At the DFT-PBEsol level, Ti3TaNi2Al6 (P2/m) shows a unit cell volume (12 atoms) of 175.1 Å³ and a volume per atom of 14.59 Å³.
At the Buckingham (force field) level, titanium(IV) oxide (P3_121) shows a unit cell volume (Z = 3) of 192.6 Å³.